Q: What does PET-OMAD-S (machine-learned potential) give for Se substituting for Al in NiAs-type AlAs in P63/mmc (1 in 18)?
A: The substitution energy is 1.40 eV.

Task: estimate the r2SCAN+rVV10 result for C3H6CdO6 in C2/c.
Answer: hole density of states mass 9.0 m_e, effective density of valence states at 300 K 6.8e+20 per cm³ and distance to the next valence band 0.00 eV